Calculated properties

wurtzite AlP; DFT-r2SCAN; volume of the conventional unit cell (4 atoms): 81.98 Å³